P63/mmc Ti(10-11) on Pnma GeS(100)
functional: r2SCAN+rVV10
remark: this method failed a lab check: work of separation
work of separation: 3.53 J/m²